DFT results

crystal  symmetry  case  theory  remark  result
GdSiI  P-3m1  -  r²SCAN+rVV10  -  g(E_F) 0.26 per eV per atom
CrMnAs  F-43m  -  r2SCAN meta-GGA  may be wrong, to judge by measurements  Curie temperature (Tc) 2350 K; mean-field critical temperature 3450 K; T_CW -3720 K; width of the magnon spectrum 583 meV
a-Se0.46Ge0.29S0.25  -  -  r²SCAN+rVV10  a learned potential made the glass; this method failed its lab check; its conductivities tend to be low  k_AF (T = 600 K) 0.147 W m⁻¹ K⁻¹
Rb2SnCl2F2  I4/mmm  -  HSE06 hybrid DFT  -  calculated E_gap 3.16 eV
Fr2Zn2Se3  C2/m  -  HSE06 hybrid DFT  -  calculated E_gap 2.05 eV
a-Zn0.68Ge0.19In0.13Ox  -  -  r²SCAN+rVV10  a learned potential made the glass  dens. 5.53 g/cm³
Rb2TlMo3F12  C2/m  -  HSE06 hybrid DFT  -  calculated direct gap E_g^dir 3.57 eV
Ra2CuHgO4  P4/mmm  -  r2SCAN meta-GGA  One compound that might be among its lowest competing phases, Ra8Cu4Hg4O17 (structure by analogy, space group C2/m, with 33 atoms in its primitive cell), went uncalculated, so the energy above the hull may be too low  energy above the convex hull 0.0 meV per atom
KH2At  P21/m  -  r²SCAN+rVV10 shifted to the HSE06 gap  -  direct absorption onset at α = 1 μm⁻¹ 4.56 eV; calculated onset–gap separation (E_onset − E_gap) 0.02 eV; direct absorption onset at α = 10 μm⁻¹ 4.85 eV; α_dir(589 nm) 0.00 per μm; maximum theoretical PV efficiency for a 0.5-micrometer-thick absorber (direct absorption only) 0.0 %
Na2VCl5  C2/m  -  r²SCAN+U+rVV10  -  calculated direct gap E_g^dir 1.64 eV
magnesium metastannate  Pnma  -  r²SCAN shifted to the HSE06 gap  -  direct absorption onset at α = 1 μm⁻¹ 4.09 eV; calculated onset–gap separation (E_onset − E_gap) 0.10 eV; direct absorption onset at α = 10 μm⁻¹ 4.96 eV; α_dir(589 nm) 0.00 per μm; maximum theoretical PV efficiency for a 0.5-micrometer-thick absorber (direct absorption only) 0.0 %
scandium sesquiselenide  C2/m  -  HSE06 + spin-orbit coupling  -  undoped electrical conductivity over relaxation time at 600 K 3.3e-05 ×10¹⁸ per Ω m s; undoped electrical conductivity over relaxation time at 900 K 0.0036 ×10¹⁸ per Ω m s
SrPtCl6  R-3m  -  r²SCAN+rVV10  -  NN Pt–Cl separation 2.32 Å; NN Sr–Cl separation 3.06 Å
Sr5Fe4MoO15  C2/m  -  r²SCAN+U  -  dE_g/dP -2.2 meV/GPa; calculated band gap volume deformation potential 0.35 eV; volume dependence of the magnetic moment, ∂ln m/∂ln V 0.20; bulk modulus (K) 161 GPa
Ir2ZnSn2  Immm  -  r2SCAN meta-GGA  -  interband imaginary permittivity ε″ at 0.5 eV 45; interband imaginary permittivity ε″ at 0.75 eV 41; interband imaginary permittivity ε″ at 1 eV 29; interband imaginary permittivity ε″ at 1.25 eV 24; interband imaginary permittivity ε″ at 1.5 eV 15; interband imaginary permittivity ε″ at 2 eV 9.5
GaAlN2  I-42d  C on N's site  HSE06 hybrid DFT  -  donor level (+/0) above E_v 0.48 eV; donor level (+/0) below E_c 3.75 eV; acceptor level (0/−) above E_v 1.34 eV; acceptor level (0/−) below E_c 2.89 eV